La3FeO6 (No. 36); r2SCAN+U; unit-cell volume 635.6 Å³; number of formula units Z 4; volume per atom 15.89 Å³
La2NSe (No. 129); DFT-r2SCAN; unit cell volume (Z = 2) 196.2 Å³
Hf4PtCd (No. 12); DFT-PBEsol; unit cell volume 237.7 Å³; number of atoms in the cell 12
L21 TiCu2In; DFT (LDA); volume of the conventional unit cell (16 atoms) 225.9 Å³; volume per atom 14.12 Å³